At the DFT (r2SCAN) level, Sr₃V₂S₈ (R3̄m) shows a modulus of rigidity of 12.1 GPa, an E-modulus of 33.4 GPa, a Poisson ratio (ν) of 0.38, a crystallographic density Dx of 3.25 g/cm³, a bulk modulus B of 43.4 GPa and a universal elastic anisotropy index of 1.6.
According to DFT (r2SCAN), LiCo₂Si (111) (Fm3̄m) (spin-restricted) has a surface energy of 2.28 J m-2.